DFT results

We ran r²SCAN with HSE06 band edges on Si on Al's site in Ga3AlN4 in Cm (remark: further charges may be stable) and found that its transition level ε(+1/0) measured from the VBM is 3.69 eV and its donor ionization energy (+1/0) is 0.04 eV.
We ran r²SCAN+rVV10 with HSE06 band edges on phosphorus incorporated on the sulfur sublattice (P_S) in cinnabar (mercury(II) sulfide) and found that its transition level ε(+3/+2) measured from the VBM is 0.35 eV, its transition level ε(+3/+2) measured down from the CBM is 1.86 eV, its transition level ε(+2/+1) measured from the VBM is 0.47 eV, its transition level ε(+2/+1) measured down from the CBM is 1.74 eV, its transition level ε(+1/0) measured from the VBM is 0.75 eV and its donor ionization energy (+1/0) is 1.46 eV.
When beryllium incorporated on the boron sublattice (Be_B) in BaAl(BO₃)F₂ (barium aluminum borate difluoride) in P6̄2c is calculated with DD-RSH-CAM, the acceptor ionization energy (0/-1) is 3.44 eV and the transition level ε(0/-1) measured down from the CBM is 7.51 eV.
We ran r²SCAN with HSE06 band edges on praseodymium incorporated on the scandium sublattice (Pr_Sc) in GaMgO₄Sc in Imma (remark: 4f levels left out) and found that its transition level ε(+1/0) measured from the VBM is 0.76 eV and its donor ionization energy (+1/0) is 4.02 eV.
We ran HSE on chlorine incorporated on the oxygen sublattice (Cl_O) in Fr₃LuO₈P₂ in P3̄m1 (site 2d at 1/3 2/3 0.87) (remark: further charges may be stable) and found that its transition level ε(+1/-1) measured from the VBM is 3.83 eV and its transition level ε(+1/-1) measured down from the CBM is 2.26 eV.
We ran HSE on N on Se's site in Zr2N2Se in P63/mmc and found that its acceptor ionization energy (0/-1) is 0.01 eV and its transition level ε(0/-1) measured down from the CBM is 1.14 eV.
We ran HSE on O vacancy in WO(P2O7) in C2/m (site 8j at 0.11 0.26 0.11) (remark: further charges may be stable) and found that its transition level ε(+2/+1) measured from the VBM is 2.64 eV and its transition level ε(+2/+1) measured down from the CBM is 0.96 eV.
We ran r²SCAN on gallium incorporated on the germanium site (Ga_Ge) in a-Ge₀.₃₃₃₃O₀.₆₆₆₇ (mean over sites) (remark: the same calculation in HSE06 failed its lab check; a learned potential made the glass) and found that its acceptor ionization energy (0/-1) is 0.89 eV.
We ran r²SCAN+rVV10 with HSE06 band edges on chlorine incorporated on the oxygen sublattice (Cl_O) in C₄H₄BrN₂NaO₃ in C2/c (site 8f at 0.15 0.36 0.86) and found that its transition level ε(+1/0) measured from the VBM is 1.77 eV, its donor ionization energy (+1/0) is 2.70 eV, its acceptor ionization energy (0/-1) is 3.93 eV and its transition level ε(0/-1) measured down from the CBM is 0.54 eV.
When interstitial tellurium (Teᵢ) in MoO₆Te in R3̄ is calculated with r²SCAN with HSE06 band edges (remark: further charges may be stable), the transition level ε(+6/+4) measured from the VBM is 2.01 eV, the transition level ε(+6/+4) measured down from the CBM is 0.86 eV, the transition level ε(+4/+2) measured from the VBM is 2.71 eV and the transition level ε(+4/+2) measured down from the CBM is 0.16 eV.
When Cl on O's site in Mg2Te2O7 in Cm (site 4b at 0.39 0.19 0.68) is calculated with DD-RSH-CAM, the transition level ε(+1/-1) measured from the VBM is 3.33 eV and the transition level ε(+1/-1) measured down from the CBM is 2.83 eV.
We ran HSE on the oxygen vacancy (V_O) in N₁₂OP₆Zn₄ in I4̄3m (remark: further charges may be stable) and found that its transition level ε(+2/0) measured from the VBM is 1.81 eV and its transition level ε(+2/0) measured down from the CBM is 2.83 eV.
We ran HSE on antimony incorporated on the tantalum sublattice (Sb_Ta) in B-ditantalum pentoxide in C2/c and found that its transition level ε(+1/0) measured from the VBM is 0.63 eV, its donor ionization energy (+1/0) is 4.07 eV, its transition level ε(0/-2) measured from the VBM is 3.82 eV and its transition level ε(0/-2) measured down from the CBM is 0.88 eV.
We ran HSE on interstitial H in SrCa5S6 in C2/m and found that its transition level ε(+1/-1) measured from the VBM is 2.23 eV and its transition level ε(+1/-1) measured down from the CBM is 1.19 eV.
When fluorine incorporated on the oxygen sublattice (F_O) in Ba₃Hf₂O₇ in I4/mmm (site 4e at 0 0 0.31) is calculated with HSE, the transition level ε(+1/0) measured from the VBM is 5.19 eV and the donor ionization energy (+1/0) is 0.00 eV.
We ran r²SCAN with HSE06 band edges on Li on Sr's site in Sr3Ga3SbSi2O14 in P321 (remark: further charges may be stable) and found that its acceptor ionization energy (0/-1) is 1.95 eV and its transition level ε(0/-1) measured down from the CBM is 3.57 eV.